DFT results

KGaH2 [Cmcm, no. 63], (001) face, 9.0-Å-thick slab; HSE06; calculated band-gap energy 0.82 eV
AuCuGa2O4 [P-6m2, no. 187], external pressure of 4 GPa; AM05; calculated band-gap energy 0.35 eV